Compound, Symmetry, Case, Theory, Remark, Result
tetragonal Sn(110)/orthorhombic BaCu2Se2(001) stack, -, -, r2SCAN+rVV10 with HSE06 band edges, this method failed a lab check: a barrier's change between two metals on one substrate, barrier height ΦBn 1.14 eV; barrier height ΦBp 0.55 eV
L12 NiPt3, -, "[110], [001] shear strain component = +2.25%", HSE06, -, average DOS within approximately ±0.2 eV of the Fermi level 0.574 states/eV per atom; maximum spin magnetic moment on a single atom 1.498 μ_B; shear stress 2.340 GPa
C18H14N4OS, "P2_1, no. 4", -, r2SCAN+rVV10 shifted to the HSE06 gap, -, refractive index in the long-wavelength limit 1.89; ε∞ 3.56; real refractive index (589 nm) 1.97; long-wavelength refractive-index anisotropy 0.235; birefringence (λ = 589 nm) 0.302; Abbe no. 12
calcium chromium nitride Ca3CrN4, "Pbca, no. 61", -, r2SCAN, -, electron effective mass along a 1.1 m₀; electron effective mass me* along the c direction 2.2 m₀; electron mass parallel to the b-axis 4.4 m₀
Y2P4O13, C2221, -, r2SCAN, signs depend on the cell's orientation, linear electrooptic coefficient r63 (electronic only) 0.02 pm/V; linear electrooptic coefficient r41 (electronic only) 0.02 pm/V; linear electrooptic coefficient r52 (electronic only) 0.02 pm/V
Ni2LuB2C, "I4/mmm, no. 139", -, r2SCAN+rVV10, -, V/N 10.3 Å³ per atom
Zr-Ru-Pt compound Zr3Ru2Pt, "P4/mmm, no. 123", (001) in-plane biaxial strain of +1%, r2SCAN, -, lattice parameter along the a axis 3.282 Å; lattice constant c 9.968 Å; crystal density 10.38 g/cm^3; mean nearest-neighbour (NN) spacing 2.842 Å; minimum distance from Pt to its nearest neighbors 2.891 Å; maximum first-shell bond length around platinum 3.346 Å
Na4Cl3Br, "Pm-3m, no. 221", -, r2SCAN, -, lattice parameter along the a axis 5.702 Å; crystal density 2.492 g/cm^3; mean nearest-neighbour (NN) spacing 2.851 Å; average bond length from Na to its 6 closest atoms 2.851 Å